First-principles data

[r2SCAN+rVV10] Hf₂SeS₃ in P3̄m1: electron mass (in the ab plane) = 0.46 m_e, electron mass (along c) = 1.5 m_e
[r2SCAN+rVV10] MgGdCsS₃ in Cmcm: electron mass (along c) = 5.2 m_e, electron mass (along a) = 8.9 m_e
[r2SCAN+rVV10] C₁₀H₁₂Cl₂N₂Si in C2/c: electron mass (at 4° from [101]) = 4.9 m_e, electron mass (along b) = 37 m_e, electron mass (at 9° from [10−1]) = 46 m_e
[r2SCAN+rVV10] C₄H₈Cl₂CoO₂ in C2/c: electron mass (along c) = 7.1 m_e
[DFT-r2SCAN] Zn₂CdS₃ in Cc: electron mass (at 2° from the normal to the bc plane) = 0.19 m_e, electron mass (along b) = 0.19 m_e, electron mass (at 2° from c) = 0.19 m_e
[r2SCAN+rVV10] C₁₄H₆Ag₂N₂NiO₁₀ in P1̄: electron mass (at 13° from [110]) = 2.2 m_e, electron mass (at 6° from [10−1]) = 5.7 m_e, electron mass (at 27° from [1−11]) = 8.0 m_e
[r2SCAN+rVV10] C₂₅H₃₀Cl₂FeN₆O₈ in P1: electron mass (at 11° from b) = 1.8 m_e, electron mass (at 7° from a) = 11 m_e
[r2SCAN+rVV10] Be₂ICl₃ in Cm: electron mass (along b) = 0.61 m_e, electron mass (at 5° from the normal to the ab plane) = 0.64 m_e, electron mass (at 5° from a) = 0.89 m_e